Calculations on cubic platinum manganese (MnPt) in Pm-3m with r²SCAN (remark: not the ground state) yield a volume of the unit cell (2 atoms) of 30.12 Å³.

With r²SCAN, we obtain for monoclinic Ba2UO2Br2F4 in C2/m a conventional cell volume (22 atoms) of 465.3 Å³.

Calculations on tetragonal copper(II) selenide (CuSe) in P4_2/mmc with SevenNet-0 (machine-learned potential) yield a conventional cell volume of 86.83 Å³, a number of formula units Z of 2 and a volume per atom of 21.71 Å³.

Calculations on monoclinic Au2CdSiSe3Te in Cm with r²SCAN yield a conventional cell volume of 423.2 Å³ and a number of atoms in the cell of 16.